DFT results

compound & space group & functional & result \\
\hline
V$_2$Au$_3$N & P$\bar{3}$m1 & r2SCAN meta-GGA & cell volume 168.2 Å³; number of formula units Z 2 \\
K$_4$AuCuAsP & Cm & HSE06 hybrid DFT & cell volume (16 atoms) 452.6 Å³ \\
Ag$_3$In$_3$Sn$_2$ & Pmm2 & r2SCAN meta-GGA & cell volume (8 atoms) 186.7 Å³ \\
MgSc$_2$Pd$_3$ & P4/mmm & mBEEF & cell volume 103.1 Å³; number of formula units Z 1 \\
NaBiSe$_2$ & R$\bar{3}$m & DFT-LDA & cell volume (hexagonal axes, Z = 3) 305.2 Å³ \\
Nb2Ni3P4 & C2/m & r²SCAN+rVV10 & cell volume (Z = 2) 249.5 Å³; volume per atom 13.86 Å³ \\
Au$_2$BiSn & P$\bar{6}$m2 & DFT (PBEsol) & cell volume 95.72 Å³; number of formula units Z 1 \\
molybdenum diphosphide & Fd$\bar{3}$m & BLYP & cell volume 1166 Å³; number of formula units Z 8 \\
IrSCl & P3m1 & HSE06+D3 & cell volume (Z = 1) 59.16 Å³ \\
InCu & P6$_3$/mmc & PET-OMAD-S (machine-learned potential) & cell volume 73.18 Å³; number of formula units Z 2 \\
Ti$_3$NbC$_2$N$_2$ & Cmmm & r2SCAN meta-GGA & cell volume 161.8 Å³; number of formula units Z 2 \\
Li$_3$Co$_3$Ge$_6$O$_{16}$ & P2$_1$ & r²SCAN+U & cell volume 563.9 Å³; number of formula units Z 2; volume per atom 10.07 Å³ \\